Simulation summary

r2SCAN+rVV10 gives Tl2Sn2S5 in C2/c a rigidity modulus of 15.3 GPa, a Young's modulus of 40.0 GPa, a Poisson's coefficient ν of 0.31, a mass density of 5.73 g/cm3, a K of 33.7 GPa and a universal anisotropy index A^U of 0.68. Experimentally, Tl2Sn2S5 (C2/c) has a density of 5.73 g/cm³ (X-ray density, X-ray diffraction).

r2SCAN with HSE06 band edges predicts that a F-on-O substitution (FO) in ScBi$_3$O$_6$ in R$\bar{3}$, #148 (site (0.02, 0.17, 0.88), multiplicity 18, Wyckoff letter f) (remark: further charges may be stable) has a (+/-) CTL above the VBM of 2.76 eV and a (+/-) CTL below the CBM of 0.70 eV.

HISS+SOC gives Li2Ga2Se3S in C2 a bulk modulus of 44 GPa.

r2SCAN with HSE06 band edges gives Mn on Zr's site in ZrW2O8 in P213 (remark: further charges may be stable) a number of unpaired electrons in the +2 charge state of 1, a number of unpaired electrons in the +1 charge state of 2, a number of unpaired electrons in the 0 charge state of 3, a number of unpaired electrons in the -1 charge state of 4 and a number of unpaired electrons in the -2 charge state of 5.

r2SCAN gives NbTi$_3$Ge$_2$C$_2$ in P3m1, #156 a R(450 nm) of 48 %, a R(550 nm) of 45 %, a R(633 nm) of 49 % and a R(650 nm) of 49 %.

HSE06 predicts that Mg$_5$O$_9$H$_8$ in P$\bar{3}$m1, #164 has a computed E$_g$ (direct) of 5.83 eV.

r2SCAN shifted to the HSE06 gap predicts that Os$_2$NaRb$_3$O$_8$ in P$\bar{3}$m1, #164 has a zero-frequency electronic refractive index of 1.85, a clamped-ion dielectric permittivity ε(∞) of 3.42, a n(589 nm) of 1.94, a Δn (long-wavelength limit) of 0.068, a birefringence at 589 nm of 0.067 and a direct optical absorption onset E$_{onset}$ at 1 μm⁻¹ of 2.53 eV.

PBEsol gives LaRuFeP2 in I-4m2 a near-Fermi-level density of states (DOS, window half-width ≈ 0.2 eV) of 0.631 states/eV per atom, a Hill shear modulus of 76.15 GPa, a Young's modulus E in the Hill approximation of 190.8 GPa, a second-order elastic constant C$_{11}$ of 291.4 GPa, a second-order elastic constant C$_{12}$ of 110.4 GPa and a second-order elastic constant C$_{13}$ of 92.42 GPa.

r2SCAN gives a-TaGeTiO$_x$ (Ta:Ge:Ti = 84:9:7) (remark: a learned potential made the glass) a low-frequency dielectric constant of 18.318.

HSE06 predicts that Zn$_2$CdMg$_2$Se$_5$ in R3m, #160 (+1% (0001) biaxial strain) has a computed minimum direct band gap of 2.191 eV.

r2SCAN gives PbCdLi$_2$O$_4$ in P2/m, #10 a unit-cell parameter a of 5.398 Å, a b of 3.237 Å, a cell parameter along the c axis of 5.713 Å, a mass density of 7.104 g/cm3 and an average nearest-neighbor distance ⟨d$_{NN}$⟩ of 2.205 Å.

r2SCAN+rVV10 predicts that Ir$_2$ZnTe$_4$ in Fd$\bar{3}$m, #227 (at T = 600 K) has a lattice component of thermal conductivity (κ$_l$) of 6.3 W m-1 K-1, a lattice thermal conductivity κ$_{pure}$ of isotopically pure material of 6.4 W m-1 K-1, a κ$_L$ at 100 nm grain size of 3.2 W m-1 K-1, a lattice thermal diffusivity α$_L$ of 3.9 mm²/s, a C$_V$ of 1.64 MJ/(m³ K) and a heat-capacity-weighted mean anharmonic linewidth relative to frequency (%) of 1.0.